{"compound": "CrSiSe₃", "space_group": "#148", "method": "r2SCAN+rVV10", "largest atomic moment [μB]": 2.92, "magnetisation [T]": 0.00, "lead of parallel spins over the best other order [meV per magnetic atom]": -4}
{"compound": "TbMnO3", "space_group": "Pnma", "method": "r2SCAN+U", "remark": "4f moments left out", "largest atomic moment [μB]": 3.34, "magnetisation [T]": 0.82, "lead of parallel spins over the best other order [meV per magnetic atom]": 4}